Ba3Ga4O9 [P-1] / PBE0 / magnetic moment per formula unit: 0.00 μB